Calculated properties

mBEEF run on ordered InP0.5As0.25Sb0.25 (P-4m2), neutral antisite phosphorus on the antimony sublattice, supercell size: 32 atoms, reference: pure elements (remark: doubtful: it includes the strain energy of another functional's geometry) finished: defect formation energy = -0.4 eV
r²SCAN run on TiSnO4 (I41md), neutral oxygen vacancy defect, Wyckoff position 8b (0, 0.19, 0.76), in the O-rich limit finished: defect formation energy = 4.1 eV
r²SCAN run on CaZn2Si2O7·H2O (Aea2), neutral Zn vacancy, Zn-rich finished: defect formation energy = 7.1 eV
r²SCAN run on CoAlSi (F-43m), neutral silicon vacancy defect, supercell size: 24 atoms, reference: pure elements finished: defect formation energy = 3.2 eV
r²SCAN run on alpha-zinc silicate, neutral zinc vacancy defect, 18f site at (0.02, 0.21, 0.42), Zn-rich conditions finished: defect formation energy = 7.2 eV
r²SCAN run on ordered Ba0.5Sr0.5TiO3 (I4mm), neutral titanium vacancy defect, Ti-rich limit finished: defect formation energy = 13.9 eV
r²SCAN run on YAl3N4 (Cm), neutral N vacancy, site 2a at 0.57 0 0.27, N-rich finished: defect formation energy = 3.5 eV
optB88-vdW run on ordered Hf0.5Ti0.5Mn2 (F-43m), neutral antisite hafnium on the titanium sublattice, supercell size: 24 atoms, reference: pure elements (remark: doubtful: it includes the strain energy of another functional's geometry) finished: defect formation energy = -0.1 eV
GGA-PBEsol run on KAgCl3 (C2/c), neutral silver vacancy defect, supercell size: 30 atoms, reference: pure elements (remark: doubtful) finished: defect formation energy = 2.1 eV
PET-OMAD-S (machine-learned potential) run on AuAg14Zn (Amm2), neutral H interstitial, 32-atom cell, from the pure elements finished: defect formation energy = 0.6 eV
GGA-PBEsol run on TiVCrMn (F-43m), neutral antisite chromium on the vanadium sublattice, supercell size: 32 atoms, reference: pure elements finished: defect formation energy = 0.1 eV
r2SCAN+D4 run on GaAl2Se3 (P63/mcm), neutral selenium vacancy defect, Se-rich limit finished: defect formation energy = 3.5 eV
r2SCAN+rVV10 run on InGeSe3 (P-31m), neutral selenium vacancy defect, Se-rich limit finished: defect formation energy = 1.6 eV
r²SCAN run on alpha-copper pyrophosphate (C2/c), neutral phosphorus vacancy defect, P-rich limit finished: defect formation energy = 11.0 eV
r2SCAN+U run on 1:2 ordered perovskite barium cobalt niobate, neutral cobalt vacancy defect, Co-rich limit finished: defect formation energy = 4.5 eV
r²SCAN run on Sc4MgPd5 (P4/mmm), neutral magnesium vacancy defect, Mg-rich limit finished: defect formation energy = 2.0 eV
GGA-PBEsol run on NaLiSiH6 (P312), neutral lithium vacancy defect, supercell size: 72 atoms, reference: pure elements finished: defect formation energy = 3.3 eV
r2SCAN+D4 run on LiBrF4 (I-4), neutral F vacancy, 48-atom cell, from the pure elements finished: defect formation energy = 2.5 eV
vdW-DF2 run on Mg4Au3Bi (R-3m), neutral B interstitial, 32-atom cell, from the pure elements (remark: doubtful: it includes the strain energy of another functional's geometry) finished: defect formation energy = 2.7 eV
GGA-PBEsol run on Cd6ZnSe3Te4 (P1), neutral Te interstitial, 28-atom cell, from the pure elements finished: defect formation energy = 1.8 eV
TM run on ordered In0.6Al0.4N (R-3m), neutral indium vacancy defect (site 2 of 2), supercell size: 40 atoms, reference: pure elements (remark: doubtful: it includes the strain energy of another functional's geometry) finished: defect formation energy = 4.2 eV
r²SCAN run on YAsSe (Pnma), neutral yttrium vacancy defect, Y-rich limit finished: defect formation energy = 7.3 eV
r²SCAN run on Ge2ON2 (Cmc21), neutral germanium vacancy defect, Ge-rich limit finished: defect formation energy = 7.0 eV
GGA-PBEsol run on Cu2ZnI4 (I-42m), neutral iodine vacancy defect, supercell size: 35 atoms, reference: pure elements finished: defect formation energy = 3.3 eV